Calculated properties

compound	symmetry	theory	result
W₃V₈Hf	P3m1	DFT-r2SCAN	states at Fermi level with spin-orbit coupling 0.53 per eV per atom; cohesive energy with spin-orbit coupling 5.53 eV/atom
Ag5Ga2Sn	Immm	DFT-r2SCAN	states at Fermi level with spin-orbit coupling 0.31 per eV per atom
La2PdPt3Sn4	P-4m2	DFT-r2SCAN	states at Fermi level with spin-orbit coupling 0.51 per eV per atom
EuFeOsP2	I-4m2	DFT-r2SCAN	states at Fermi level with spin-orbit coupling 0.54 per eV per atom
Np₂RhKS₄	Cmcm	DFT-r2SCAN	states at Fermi level with spin-orbit coupling 0.30 per eV per atom
AuCuSr₂Sb₂	P6̄m2	r²SCAN+rVV10	states at Fermi level with spin-orbit coupling 0.012 per eV per atom
Bi₂CdU	P4/mmm	r²SCAN+rVV10	states at Fermi level with spin-orbit coupling 0.77 per eV per atom
La8PdSn2	C2/m	DFT-r2SCAN	states at Fermi level with spin-orbit coupling 0.92 per eV per atom